Calculated properties

At the r²SCAN+rVV10 level, a CaZn2P2(0001)/In6S7(101) junction shows an interfacial work of separation of 0.51 J/m², a minimum interfacial distance of 2.40 Å and an interface dipole potential step ΔV of -0.01 eV.
According to r²SCAN+rVV10, Fm-3m Au(100) on Fm-3m TaC(100) has an interfacial work of separation of 1.87 J/m², a minimum interfacial distance of 2.29 Å and a work function difference (Au minus TaC) of 1.49 eV.
At the r²SCAN+rVV10 level, a CuAl2(101)/Rh2P(100) junction shows an interfacial work of separation of 4.87 J/m², a minimum interfacial distance of 2.42 Å and a work function difference (CuAl2 minus Rh2P) of -0.0571 eV.
At the r²SCAN+rVV10 level, a LaCuOSe(102)/Ba3Nb2O8(01-12) junction shows an interfacial work of separation of 0.91 J/m², a minimum interfacial distance of 2.51 Å and an interface dipole potential step ΔV of 1.12 eV.
According to r²SCAN+rVV10, a Ba3In2O6(001)/GaAs(110) junction, coincidence cell 2 has an interfacial work of separation of 0.467 J/m², a minimum interfacial distance of 1.93 Å and an interface dipole potential step ΔV of -1.81 eV.
At the r²SCAN+rVV10 level, a WN(10-10)/LaAsTe(001) junction (remark: this method failed a lab check: work of separation) shows an interfacial work of separation of 1.18 J/m².
According to r²SCAN+rVV10, an In(110)/PdAs2(100) junction has an interfacial work of separation of 1.38 J/m², a minimum interfacial distance of 2.68 Å and a work function difference (In minus PdAs2) of -1.04 eV.
According to r²SCAN+rVV10, bilayer Mg2Ga2S5 (remark: this method failed a lab check: work of separation) has a work of adhesion of 0.258 J/m².
According to r²SCAN+rVV10, Pnma Ir3Si4(100) on P6/mmm YSi2(10-10) has an interfacial work of separation of 2.59 J/m², a minimum interfacial distance of 2.30 Å and a work function difference (Ir3Si4 minus YSi2) of 0.204 eV.
According to r²SCAN+rVV10, Fm-3m ScN(100) on Fm-3m MgO(100) has an interfacial work of separation of 0.593 J/m², a minimum interfacial distance of 2.42 Å and an interface dipole potential step ΔV of 0.558 eV.
At the r²SCAN+rVV10 level, a BaO(100)/K2HgO2(001) junction shows an interfacial work of separation of 0.816 J/m², a minimum interfacial distance of 2.66 Å and an interface dipole potential step ΔV of 1.44 eV.
At the r²SCAN+rVV10 level, a LuIr2(110)/Au(110) junction, coincidence cell 3 shows an interfacial work of separation of 3.49 J/m², a minimum interfacial distance of 2.60 Å and a work function difference (LuIr2 minus Au) of -0.135 eV.
At the r²SCAN+rVV10 level, a LaOCl(001)/LaOS(111) junction, coincidence cell 2 shows an interfacial work of separation of 0.339 J/m², a minimum interfacial distance of 3.02 Å and an interface dipole potential step ΔV of 0.269 eV.
According to r²SCAN+rVV10, a TaMoN(001)/CdZnTe2(001) [zincblende (100)] junction (remark: this method failed a lab check: work of separation) has an interfacial work of separation of 0.97 J/m².
At the r²SCAN+rVV10 level, P63/mmc Zr(0001) on P4/nmm ZrSiSe(001) shows an interfacial work of separation of 2.20 J/m², a minimum interfacial distance of 2.55 Å and a work function difference (Zr minus ZrSiSe) of -0.52 eV.
According to r²SCAN+rVV10, a KF(100)/CuGaS2(101) junction has an interfacial work of separation of 0.350 J/m², a minimum interfacial distance of 1.87 Å and an interface dipole potential step ΔV of -1.58 eV.
According to r²SCAN+rVV10, the interface between Bi(0001) and Mo2N(001) has an interfacial work of separation of 1.21 J/m², an equilibrium wetting angle θeq of 0 deg and an interface spacing of 2.44 Å.
At the r²SCAN+rVV10 level, a WTe2(001)/cubic TaN(100) junction shows an interfacial work of separation of 1.14 J/m², a minimum interfacial distance of 2.82 Å and a work function difference (WTe2 minus TaN) of 1.51 eV.
At the r²SCAN+rVV10 level, the interface between Ir(111) and Ti-terminated PbTiO3(100) (remark: this method failed a lab check: a work of adhesion's change between two substrates) shows an interfacial work of separation of 1.62 J/m², a work of adhesion Wad (at most 2γ_metal) of 1.62 J/m² and an equilibrium wetting angle θeq of 116 deg.
At the r²SCAN+rVV10 level, Cmcm La3TaO7(110) on R-3m KLuS2(0001) shows an interfacial work of separation of 1.82 J/m², a minimum interfacial distance of 2.49 Å and an interface dipole potential step ΔV of 2.62 eV.
At the r²SCAN+rVV10 level, an Al2TiO5(010)/tetragonal BaTiO3(110) junction shows an interfacial work of separation of 1.40 J/m² and a minimum interfacial distance of 1.84 Å.
According to r²SCAN+rVV10, a BeO(10-10)/SrAgP(10-10) junction has an interfacial work of separation of 0.48 J/m², a minimum interfacial distance of 2.30 Å and an interface dipole potential step ΔV of -0.33 eV.
According to r²SCAN+rVV10, a hexagonal YSi2(10-11)/Ru(10-10) junction, coincidence cell 2 has an interfacial work of separation of 4.11 J/m², a minimum interfacial distance of 2.37 Å and a work function difference (YSi2 minus Ru) of -0.740 eV.
At the r²SCAN+rVV10 level, a Cs(110)/Ni3B(010) junction shows an interfacial work of separation of 1.13 J/m², a minimum interfacial distance of 3.01 Å and a work function difference (Cs minus Ni3B) of -2.24 eV.